First-principles data

trigonal Sr2TeCl2 in P-3m1 | HSE06+D3(BJ) | conventional cell volume 153.1 Å³ | number of formula units Z 1 | volume per atom 30.62 Å³
tetragonal VIr2Rh intermetallic in P4/mmm | PBEsol | conventional cell volume 54.04 Å³ | number of formula units Z 1 | volume per atom 13.51 Å³
orthorhombic sodium lutetium chloride NaLuCl4 in Pbcn | HSE06 | conventional cell volume 673.4 Å³ | number of formula units Z 4 | volume per atom 28.06 Å³
tetragonal nickel iron gallium oxide NiFeGaO4 in P4_122 | r2SCAN | conventional cell volume 286.7 Å³ | number of atoms in the cell 28
C11b niobium disilicide | PBE | conventional cell volume (Z = 2) 89.03 Å³
B-V2O5 in C2/c | PET-MAD-S 1.6+D3(BJ) (machine-learned potential) | conventional cell volume (28 atoms) 283.8 Å³
rhombohedral sodium tantalate in R3c | r2SCAN+rVV10 | conventional cell volume (hexagonal axes) 351.6 Å³ | number of formula units Z 6
tetragonal platinum zinc silicide Pt15ZnSi8 in I-4m2 | r2SCAN | conventional cell volume 743.0 Å³ | number of formula units Z 2 | volume per atom 15.48 Å³
monoclinic ordered Al0.2In0.6Ga0.2P0.6As0.4 in Pm | PBEsol | conventional cell volume (20 atoms) 485.5 Å³ | volume per atom 24.27 Å³
CoAgCu2 in P-6m2 | PBEsol | conventional cell volume (Z = 1) 50.50 Å³
PtSiS in P21 | r2SCANh | conventional cell volume 394.6 Å³ | number of atoms in the cell 24 | volume per atom 16.44 Å³
cubic zinc tin sulfide Zn3SnS4 in Pm-3m | PET-MAD-S 1.6 (machine-learned potential) | conventional cell volume 145.0 Å³ | number of atoms in the cell 8
monoclinic Au2AgCoIn2 intermetallic in C2 | r2SCAN (remark: not the ground state; doubtful) | conventional cell volume (12 atoms) 224.2 Å³
cubic francium lutetium silver bromide Fr2LuAgBr6 in Fm-3m | PBEsol | conventional cell volume 1347 Å³ | number of atoms in the cell 40 | volume per atom 33.68 Å³
cubic Pd7Zn intermetallic in Fm-3m | MS2 | conventional cell volume (32 atoms) 460.5 Å³ | volume per atom 14.39 Å³
monoclinic copper molybdenum selenide CuMo6Se6 in C2/m | r2SCAN+rVV10 | conventional cell volume 544.7 Å³ | number of formula units Z 2
tetragonal Zr2Rh intermetallic in I4/mcm | PBEsol | conventional cell volume 230.5 Å³ | number of formula units Z 4
TlC4F in P1 | r2SCAN | conventional cell volume (18 atoms) 265.7 Å³
tetragonal Co3Pt2Cu3 intermetallic in P4mm | PBEsol | conventional cell volume 96.50 Å³ | number of atoms in the cell 8
tetragonal potassium copper hydride KCuH3 in I4/mcm | PET-OMAD-S (machine-learned potential) | conventional cell volume 222.6 Å³ | number of atoms in the cell 20
orthorhombic BaFBr in Pnma | PBEsol | conventional cell volume 366.3 Å³ | number of atoms in the cell 12
cubic ZrCo2 intermetallic in Fd-3m | AM05 | conventional cell volume 315.4 Å³ | number of formula units Z 8
triclinic HfZrTiTeS5 in P1 | LDA | conventional cell volume 192.7 Å³ | number of atoms in the cell 9
triclinic Li3InAs2Mo2O14 in P-1 | PBE | conventional cell volume 275.0 Å³ | number of atoms in the cell 22